According to r2SCAN+U, rhombohedral Zn2CoWO6 (R3) has a computed minimum vertical gap between the valence and conduction bands of 2.65 eV and a computed band gap with SOC of 2.56 eV. At the DFT-HSE06 level, tetragonal MgFeCrO4 (P4122) shows a computed minimum vertical gap between the valence and conduction bands of 3.25 eV. At the DFT-HSE06 level, Ca2LaPaN4 (P2/m) shows a computed minimum vertical gap between the valence and conduction bands of 2.18 eV, a computed band gap with SOC of 1.95 eV and a computed min. direct gap (incl. SOC) of 1.95 eV. At the DFT-HSE06 level, rhombohedral CaCo(SeO4)2 (R-3) shows a computed minimum vertical gap between the valence and conduction bands of 4.47 eV.